First-principles data

When Ti5Sn2C4 (space group R-3m) is calculated with r2SCAN, the cell volume V (hexagonal axes, 33 atoms) is 436.3 Å³ and the volume per atom is 13.22 Å³.